crystal, symmetry, case, theory, cubic force at classical thermal amplitudes (% of harmonic), Γ_4ph as a percentage of Γ_total for heat-carrying phonons, coherence contribution to lattice thermal conductivity in percent
tetragonal K₅Pr₄Si₄O₁₆F, I4̄, at 600 K, r²SCAN, 21, 12, 39
rhombohedral AcHICl, R3m, at 600 K, r²SCAN+rVV10, 28, 15, 3